First-principles data

Crystal & Symmetry & Case & Theory & Remark & Result \\
\hline
cesium zinc tin telluride Cs$_{2}$ZnSnTe$_{4}$ & I$\bar{4}$2m, no. 121 & - & PET-OMat-S (machine-learned potential) & - & V/N 40.6 Å3/atom \\
LaPd$_{5}$ intermetallic & P6/mmm, no. 191 & (10$\bar{1}$3) surface plane & r2SCAN meta-GGA & - & surface formation energy 1.58 J m⁻² \\
Fe$_{7}$Co$_{2}$Al$_{3}$ intermetallic & Cm, no. 8 & - & GGA-PBEsol & - & formation energy from the elements -0.20 eV per atom \\
Sc6CoNi3Zn2 & I4mm & -0.8% biaxial strain in the (001) plane & r2SCAN+rVV10 & - & V/N 16.1 Å3/atom \\
C$_{10}$H$_{18}$N$_{2}$O$_{6}$ & P2$_{1}$, no. 4 & - & r2SCAN+rVV10 & - & effective mass of holes in the b direction 13 m₀ \\
Lu$_{2}$CuAl$_{3}$ intermetallic & Cm, no. 8 & - & MACE-MPA-0 (machine-learned potential) & - & isotropic shear modulus μ (Hill approximation) 44.90 GPa; aggregate Young's modulus Y (VRH) 114.0 GPa; Poisson's ratio ν$_{H}$ in the Hill approximation 0.269; longitudinal wave velocity of the polycrystalline aggregate 4.484 km/s; aggregate shear-wave velocity V$_{S}$ 2.521 km/s; Debye temperature Θ$_{D}$ from the average sound velocity 311.0 K \\
cesium magnesium aluminum telluride CsMg$_{6}$Al$_{5}$Te$_{14}$ & P1, no. 1 & - & r2SCAN meta-GGA & - & calculated energy band gap 2.84 eV \\
titanium tungsten nickel silicide TiWNi$_{2}$Si$_{2}$ & P2$_{1}$/m, no. 11 & under 5 GPa & r2SCAN meta-GGA & - & cell length a 6.041 Å; unit cell dimension b 3.597 Å; unit-cell parameter c 6.882 Å; density ρ 9.003 g/cm3; mean nearest-neighbor separation 2.351 Å; distance from tungsten to the closest atom in its first coordination shell 2.543 Å \\
CdLaAg2 & R-3m & - & DFT-LDA & - & V/N 22.0 Å3/atom \\
non-crystalline germanium-arsenic-selenium (31 at.% Ge, 28 at.% As and 41 at.% Se) & - & - & r2SCAN meta-GGA & a learned potential made the glass & static dielectric constant ε$_{0}$ 14.453 \\
thallium cobalt chromium chloride TlCo$_{2}$CrCl$_{8}$ & R$\bar{3}$, no. 148 & - & r2SCAN+U+rVV10 & - & magnetization M 0.25 μB per atom \\
BaZn$_{2}$Si$_{2}$O$_{7}$ & Cmcm, no. 63 & - & r2SCAN meta-GGA & - & max. EO coefficient r$_{ij}$ 0.00 pm/V; largest product of the cubed refractive index and the Pockels coefficient 0.00 pm/V; maximum n³r/ε with ε along the applied field 0.00 pm/V \\
silver plutonium oxide AgPuO$_{3}$ & Pnma, no. 62 & - & HSE06 hybrid DFT & - & calculated smallest direct gap 1.87 eV \\
H4Hg2N2BrCl & Pmm2 & -1.2% biaxial strain in the (001) plane & r2SCAN meta-GGA & - & V/N 16.0 Å3/atom \\
mercury antimonide HgSb$_{2}$ & I4$_{1}$/amd, no. 141 & - & r2SCAN+rVV10 & - & electronic DOS at the Fermi energy 0.35 per eV per atom \\
Mg6AuIn2 & P-62m & - & r2SCAN meta-GGA & - & ε$_{1}$ at 633 nm -24; imaginary permittivity ε″ at 633 nm 26 \\
ScFeRu & Imma & - & r2SCAN meta-GGA & - & bulk resistivity times mean free path along the axis where the product is largest 16.9 ×10⁻¹⁶ Ω m²; current spin polarization -8 % \\
BaMg$_{11}$Zn intermetallic & C2/m, no. 12 & neutral Mg$_\text{i}$ defect, 52 atoms per supercell, pure elements as reference & MACE-MPA-0 (machine-learned potential) & - & ΔE$_{f}$ 1.18 eV \\
Mg$_{3}$AgGa$_{2}$ intermetallic & P4/mmm, no. 123 & - & r2SCAN meta-GGA & - & L* (CIELAB colour) 90; CIELAB red-green coordinate a* 6; b* 4; CIELAB chroma C* 7 \\
Ba$_{3}$Sr$_{5}$Cu$_{5}$Co$_{3}$O$_{24}$ & P1, no. 1 & - & r2SCAN+U & - & formation energy from the elements -1.68 eV per atom \\
K3BeZr6Cl15 & C2/c & - & r2SCAN+rVV10 shifted to the HSE06 gap & - & calculated E$_{onset}$ − E$_{g}$ 0.06 eV; direct optical absorption onset E$_{onset}$ at 10 μm⁻¹ 2.66 eV; 589 nm absorption coefficient due to k-conserving transitions 0.055 per μm; theoretical maximum power conversion efficiency of a 0.5 μm thick solar cell from direct absorption 19.8 % \\
yttrium molybdenum oxide Y$_{4}$Mo$_{4}$O$_{11}$ & Pbam, no. 55 & - & r2SCAN+U & - & K$_{0}$ 136 GPa \\
rhodium tin sulfide RhSnS & P2$_{1}$/c, no. 14 & temperature: 600, bands: hse06, doping: 19 & Boltzmann transport with scattering in proportion to the density of states (r2SCAN's bands fitted to HSE06's, with spin-orbit coupling) & - & n-type Seebeck coefficient S (10¹⁹ cm⁻³, 600 K, DOS-proportional scattering) -313 uV/K; S (p = 10¹⁹ cm⁻³, T = 600 K, 1/τ ∝ DOS) 325 uV/K \\
Ba3FeGe5O14 & C2 & - & r2SCAN+U & has imaginary modes & most imaginary phonon frequency -115 1/cm; highest phonon frequency ω$_{max}$ 878 1/cm; highest LO phonon frequency at Γ 871 1/cm \\
Ba5Sr2Ta3O15 & I4 & - & r2SCAN meta-GGA & - & magnetization M 0.04 μB per atom \\
B-Ta$_{2}$O$_{5}$ & C2/c, no. 15 & Mg$_\text{i}$ defect & r2SCAN with HSE06 band edges & further charges may be stable & unpaired electron number in the q = +2 state 0.00; unpaired electron number in the q = +1 state 1 \\
non-crystalline Si$_{23.1}$Mg$_{15.4}$O$_{61.5}$ & - & - & r2SCAN+rVV10 & a learned potential made the glass & density ρ 2.66 g/cm3 \\
strontium iron oxide Sr$_{3}$Fe$_{2}$O$_{5}$ & Immm, no. 71 & at 600 kelvin & r2SCAN+U & - & third- to second-order force ratio F$_{3}$/F$_{2}$ in percent at classical thermal displacements 22; percentage contribution of four-phonon processes to the scattering of heat-carrying phonons 13; coherences' conductivity κ$_{C}$ as a percentage of total lattice thermal conductivity 21 \\
perovskite BaZrS$_{3}$ & - & at 300 kelvin & r2SCAN+rVV10 & - & median mean free path of heat-carrying phonons 6.7 nm; median velocity of the phonons responsible for heat conduction 2.8 km/s; median relaxation time τ of the heat carriers 1.9 ps \\
BaNiIn intermetallic & C2/m, no. 12 & - & r2SCAN meta-GGA & - & spectral extent of optical hyperbolicity 0.00 eV; mean ε2 over 800–2500 nm (interband only, no Drude term) 30 \\
Ag2Zn3F8 & C2/m & interstitial Zn & r2SCAN with HSE06 band edges & further charges may be stable & transition level ε(2+/0) measured from the VBM 2.69 eV \\
CdZnTe2 & P3m1 & - & HSE06 with spin–orbit coupling & - & intrinsic σ/τ along the a axis at 900 K 0.00064 ×10¹⁸ per Ω m s; intrinsic electrical conductivity in the c direction divided by the relaxation time at 900 K 0.00051 ×10¹⁸ per Ω m s \\